r²SCAN predicts that tetragonal MgPb4SSe4 (space group I4/m) (at 6 GPa) has a calculated lowest direct bandgap of 1.126 eV.

r²SCAN gives tetragonal neptunium osmium silicide NpOs2Si2 (space group I4/mmm) an average Np Bader charge of 1.60 e, an average Os Bader charge of -1.44 e and an average Si Bader charge of 0.64 e.

r²SCAN+rVV10 predicts that cubic rhodium zirconium bromide RhZr6Br15 (space group Im-3m) has an electron effective mass m* of 1.50 m₀.

r²SCAN predicts that hexagonal niobium nickel aluminum silicide Nb3NiAl3Si2 (space group P-62m) has an enthalpy of formation of -0.58 eV atom⁻¹.

r²SCAN+rVV10 predicts that monoclinic TiOCl3 (space group P2_1) has an average Ti Bader charge of 2.20 e, an average O Bader charge of -1.18 e and an average Cl Bader charge of -0.34 e.

r²SCAN+rVV10 shifted to the HSE06 gap predicts that Ba2BiAlTe5 (space group Cmc21) has a real part of the refractive index for E ∥ a at 589 nm of 3.74, a refractive index for 589 nm light polarised parallel to the b-axis of 3.52 and a RI at 589 nm (along c) of 3.50.

r²SCAN predicts that wollastonite-type CaGeO3 has a largest phonon frequency in the Brillouin zone of 957 1/cm, a frequency of the uppermost LO branch as q → 0 of 956 1/cm, a mean vibrational frequency of 372 1/cm, a Debye temp. (from avg. phonon frequency) of 714 K, a largest gap in the phonon spectrum of 181 1/cm and a zero-point energy of 69.2 meV per atom.

PBEsol+DMFT at 600 K gives orthorhombic lithium vanadium nitride LiV2N3 (space group Cmcm) a DMFT magnetic-ion character of the band-edge states (lesser of the two edge values, 0 if there is no gap or a broad band defines it) of 0.00 %.

r²SCAN+rVV10 gives 1T-HfS2(0001) (outermost layer S, subsurface Hf, from the bulk band edges) a surface EA of 5.20 eV.

r²SCAN predicts that the 193Ir nuclear gamma resonance (NGR) spectrum of cubic La-Y-Ir-Zn compound LaYIrZn (space group F-43m) has an Ir isomer shift relative to Ir metal of 1.74 mm/s and a QS(Ir) of 0.00 mm/s.

r²SCAN predicts that triclinic CuAu2PS4 (space group P1) has a nearest-neighbour bond length d(P–S) of 2.07 Å, a nearest-neighbour bond length d(Cu–S) of 2.27 Å and a nearest-neighbour bond length d(Au–S) of 2.30 Å.

BEEF-vdW gives a neutral calcium self-interstitial in hexagonal Ca-Fe-Ni compound CaFe2Ni3 (space group P6/mmm) (36-atom supercell, referenced to the pure elements) (remark: doubtful: it includes the strain energy of another functional's geometry) a ΔE_f of 1.58 eV.

HSE06 predicts that monoclinic manganese niobium oxide MnNbO4 (space group Pm) has a calculated smallest valence-to-conduction band separation at the same k-point of 3.50 eV.

r²SCAN gives monoclinic calcium rhodium germanide CaRhGe (space group P2_1/c) an average Ca Bader charge of 1.39 e, an average Rh Bader charge of -0.98 e and an average Ge Bader charge of -0.41 e.

r²SCAN predicts that rhombohedral Hf-Cr-Mn compound Hf2CrMn3 (space group R-3m) ([1-100] axis strained uniaxially by -1.5%) (remark: doubtful) has a unit cell dimension a of 5.133 Å, a lattice parameter c of 12.01 Å, a theoretical density of 10.35 g/cm3, a ⟨d_NN⟩ of 2.631 Å, a minimum first-shell distance around Hf of 2.909 Å and a maximum first-shell Hf–neighbour separation r_max of 3.154 Å.

r²SCAN predicts that tetragonal La-Ag-Au-Zn compound La2Ag3AuZn4 (space group P-4m2) has a real relative permittivity (n² − k²) at 633 nm of -11 and an imaginary dielectric function ε_2(633 nm) of 15.